{"compound": "Ir3Ca2O8", "space_group": "C2/m, #12", "system": "no spin", "method": "DFT-r2SCAN", "formation enthalpy [eV/atom]": -1.61}
{"compound": "V2RhGa", "space_group": "P4/mmm", "method": "DFT-r2SCAN", "formation enthalpy [eV/atom]": -0.40}
{"compound": "Rb2WF7", "space_group": "C2/c", "method": "r²SCAN+U", "formation enthalpy [eV/atom]": -2.99}
{"compound": "Sn3MnO", "space_group": "Pm-3m", "method": "DFT-PBEsol", "formation enthalpy [eV/atom]": -0.02}
{"compound": "Ir2CoCr13", "space_group": "P4/mmm, #123", "method": "DFT-r2SCAN", "remark": "doubtful", "formation enthalpy [eV/atom]": 0.00}
{"compound": "Ni3PtCuCo2", "space_group": "P-1, #2", "method": "MACE-MPA-0 (machine-learned potential)", "formation enthalpy [eV/atom]": 0.00}
{"compound": "IrFeSc4", "space_group": "P4/mmm, #123", "method": "WC", "remark": "doubtful: it includes the strain energy of another functional's geometry", "formation enthalpy [eV/atom]": -0.41}
{"compound": "BiAu3Sr2", "space_group": "P21/m, #11", "method": "DFT-PBEsol", "formation enthalpy [eV/atom]": -0.68}
{"compound": "SnAuPd", "space_group": "F-43m, #216", "method": "AM05", "formation enthalpy [eV/atom]": -0.11}
{"compound": "Mo5Ni", "space_group": "C2/m", "method": "DFT-PBEsol", "formation enthalpy [eV/atom]": 0.24}
{"compound": "Sc3RbCu2O6", "space_group": "C2/m", "method": "DFT-PBEsol", "remark": "doubtful: it relaxed to a cell whose proportions differ from the given one's by over 8%", "formation enthalpy [eV/atom]": -2.42}
{"compound": "TaHfScO6", "space_group": "P42nm, #102", "method": "BEEF-vdW", "remark": "doubtful: it includes the strain energy of another functional's geometry", "formation enthalpy [eV/atom]": -3.34}
{"compound": "MgLa3", "space_group": "P4/mmm, #123", "method": "DFT-r2SCAN", "formation enthalpy [eV/atom]": -0.07}
{"compound": "ordered Fe3Al0.5In1.5Si3", "space_group": "P1, #1", "method": "MS2", "remark": "doubtful: it includes the strain energy of another functional's geometry", "formation enthalpy [eV/atom]": -0.08}
{"compound": "Na3Nd2TbS6", "space_group": "C2/m", "method": "DFT-r2SCAN", "formation enthalpy [eV/atom]": -2.10}
{"compound": "Y4Li2InGa", "space_group": "R-3m", "method": "DFT-PBEsol", "formation enthalpy [eV/atom]": -0.34}